DFT results

According to r2SCAN, SrSc5Al3 in P63/mcm has an elastic constant (C11) of 126 GPa, an elastic constant (C12) of 43.3 GPa, an elastic constant (C13) of 24.3 GPa, an elastic constant (C33) of 106 GPa and an elastic constant (C44) of 43.6 GPa.
According to optB88-vdW, a (010) slab of Li2O in Pnma, no. 62 (thickness t = 9.3 Å) has a surface electron affinity of 1.55 eV.